{"compound": "orthorhombic Mg2Ag5Al5", "space_group": "Pmmm", "method": "r2SCAN", "colour CIELAB (L*)": 86, "colour CIELAB (a*)": 0.00, "colour CIELAB (b*)": -1, "colour CIELAB (C*)": 2}
{"compound": "LaN2", "space_group": "C2/c", "method": "r2SCAN", "colour CIELAB (L*)": 65, "colour CIELAB (a*)": 12, "colour CIELAB (b*)": 17, "colour CIELAB (C*)": 21}
{"compound": "hexagonal Ti3NiRh2Ga3", "space_group": "P-62m", "method": "r2SCAN", "colour CIELAB (L*)": 79, "colour CIELAB (a*)": 1, "colour CIELAB (b*)": -1, "colour CIELAB (C*)": 1}
{"compound": "Ni12InSb3", "space_group": "P4/mmm", "method": "r2SCAN", "colour CIELAB (L*)": 82, "colour CIELAB (a*)": 1, "colour CIELAB (b*)": 12, "colour CIELAB (C*)": 12}
{"compound": "NiPdZnIn", "space_group": "F-43m", "method": "r2SCAN", "colour CIELAB (L*)": 75, "colour CIELAB (a*)": -7, "colour CIELAB (b*)": 3, "colour CIELAB (C*)": 7}
{"compound": "tetragonal Co6Ge2C", "space_group": "P4/mmm", "method": "r2SCAN", "colour CIELAB (L*)": 78, "colour CIELAB (a*)": 0.00, "colour CIELAB (b*)": 3, "colour CIELAB (C*)": 3}
{"compound": "hexagonal Ba2LaZn6", "space_group": "P6/mmm", "method": "r2SCAN", "colour CIELAB (L*)": 82, "colour CIELAB (a*)": 1, "colour CIELAB (b*)": 17, "colour CIELAB (C*)": 17}
{"compound": "Zr2InN", "space_group": "P63/mmc", "method": "r2SCAN", "colour CIELAB (L*)": 79, "colour CIELAB (a*)": -3, "colour CIELAB (b*)": 2, "colour CIELAB (C*)": 3}
{"compound": "SrAu4In", "space_group": "F-43m", "method": "r2SCAN", "colour CIELAB (L*)": 83, "colour CIELAB (a*)": 1, "colour CIELAB (b*)": 12, "colour CIELAB (C*)": 12}
{"compound": "Y2PtAu", "space_group": "Pmc21", "method": "r2SCAN", "colour CIELAB (L*)": 73, "colour CIELAB (a*)": 6, "colour CIELAB (b*)": 5, "colour CIELAB (C*)": 8}
{"compound": "Au7Ga2", "space_group": "P-62m", "method": "r2SCAN", "colour CIELAB (L*)": 86, "colour CIELAB (a*)": 1, "colour CIELAB (b*)": 5, "colour CIELAB (C*)": 5}
{"compound": "SrAgGa", "space_group": "Pnma", "method": "r2SCAN", "colour CIELAB (L*)": 82, "colour CIELAB (a*)": -4, "colour CIELAB (b*)": -2, "colour CIELAB (C*)": 4}